DFT results

DFT (r2SCAN) predicts that HgZn2S3 [Fdd2] has a unit cell volume (96 atoms) of 2060 Å³. hybrid DFT (HSE06) predicts that orthorhombic ordered KNa0.5Li1.5NiO2 [C222, #21] has a unit cell volume of 333.0 Å³, a number of atoms in the cell of 24 and a volume per atom of 13.88 Å³.